First-principles data

With DFT-r2SCAN, we obtain for cubic Er₃Au₃Sb₄ [I4̄3d] a F_vib including zero-point energy at 50 K of 18 meV atom⁻¹, a F_vib including zero-point energy at 100 K of 10 meV atom⁻¹, a F_vib including zero-point energy at 200 K of -19 meV atom⁻¹, a F_vib including zero-point energy at 298 K of -61 meV atom⁻¹, a F_vib including zero-point energy at 600 K of -232 meV atom⁻¹ and a F_vib including zero-point energy at 1000 K of -520 meV atom⁻¹.

With r²SCAN+SOC, we obtain for triclinic MgAl₂Te₃Se [P1] an energy separation of the spin-split valence bands of 30 meV, a k-linear spin-splitting coefficient of the valence band of 0.28 eV Å, a conduction-band spin splitting of 0.00 meV and a SOC-induced spin-splitting parameter α (conduction band) of 0.16 eV Å.